With SevenNet-l3i5 (machine-learned potential), we obtain for MnCo5Zn2 (I4/mmm) a formation energy from the elements of 0.04 eV/atom.
With DFT (r2SCAN), we obtain for LiGeTaO₅ (C2/c, monoclinic) a formation energy from the elements of -2.49 eV/atom.
Calculations on Na₂AgAuS₂ (P6̄m2, hexagonal) with MS0 yield a formation energy from the elements of -0.57 eV/atom.
With DFT (LDA), we obtain for SrCuN (P4₂/mmc, tetragonal) a formation energy from the elements of -0.64 eV/atom.